r2SCAN with HSE06 band edges predicts that a H interstitial in 6H-F3MgRb (under the most favorable growth conditions for the defect) has a formation energy with Fermi level at valence band top (charge +1) of -3.02 eV, a formation energy with Fermi level at valence band top (charge 0) of 4.04 eV and a formation energy with Fermi level at valence band top (charge -1) of 10.39 eV. r2SCAN with HSE06 band edges predicts that a N substitutional on O in delafossite CuO2Rh (space group #166) (under the most favorable growth conditions for the defect) has a formation energy with Fermi level at valence band top (charge -1) of 3.04 eV. r2SCAN with HSE06 band edges predicts that N on S's site in Ag7PS6 (space group P213) (site 12b at 0.11 0.62 0.12, in the growth that favours it most) has a formation energy with Fermi level at valence band top (charge +1) of 3.26 eV, a formation energy with Fermi level at valence band top (charge 0) of 3.16 eV and a formation energy with Fermi level at valence band top (charge -1) of 3.28 eV. r2SCAN with HSE06 band edges gives an Al substitutional on Zn in rhombohedral S3SeZn4 (space group #160) (Wyck. 3a, frac. coords. 0 0 0, most defect-favoring growth limit) a formation energy with Fermi level at valence band top (charge +1) of -1.49 eV, a formation energy with Fermi level at valence band top (charge 0) of 1.20 eV and a formation energy with Fermi level at valence band top (charge -1) of 4.48 eV. r2SCAN+rVV10 with HSE06 band edges gives a vanadium substitutional on Cd in rhombohedral CdHgSeTe (space group #160) (under the most favorable growth conditions for the defect) (remark: further charges may be stable) a formation energy with Fermi level at valence band top (charge +1) of 0.91 eV and a formation energy with Fermi level at valence band top (charge 0) of 1.27 eV. r2SCAN with HSE06 band edges gives an Al substitutional on Si in X2 phase O5SiY2 (under the most favorable growth conditions for the defect) a formation energy with Fermi level at valence band top (charge +2) of 0.94 eV, a formation energy with Fermi level at valence band top (charge 0) of 1.80 eV and a formation energy with Fermi level at valence band top (charge -1) of 3.24 eV. r2SCAN with HSE06 band edges predicts that a vacancy on the Si sublattice in tetragonal B2Ca2O7Si (space group #113) (under the most favorable growth conditions for the defect) (remark: further charges may be stable) has a formation energy with Fermi level at valence band top (charge -4) of 18.78 eV. r2SCAN with HSE06 band edges gives a vacancy on the Y sublattice in cubic H6NaRuY (space group #216) (under the most favorable growth conditions for the defect) (remark: further charges may be stable) a formation energy with Fermi level at valence band top (charge -3) of 13.86 eV.